r²SCAN predicts that MnSn3 [Cmce] has a computed VBM–CBM gap of 0.00 eV.

HSE06 gives Zr2MoGe2 [P4/mbm] a computed VBM–CBM gap of 0.00 eV.

r²SCAN+rVV10 predicts that ordered MoSe1.5S0.5 [P3m1] has a computed VBM–CBM gap of 0.85 eV.

HSE06 gives Tl2GeO3 [Cmc21] a computed VBM–CBM gap of 3.28 eV.